First-principles data

orthorhombic Ga2Sc (Cmcm)
functional: r²SCAN
r2SCAN resistivity of a square wire of width 8 nm at 300 K: 34.4 μΩ cm

orthorhombic TaTi2Si6 (C222)
functional: r²SCAN
r2SCAN resistivity of a square wire of width 8 nm at 300 K: 26.1 μΩ cm